compound, theory, remark, highest Γ-point phonon frequency [cm^-1]
alpha-MoB, PET-OMAD-S (machine-learned potential), without LO-TO splitting, 659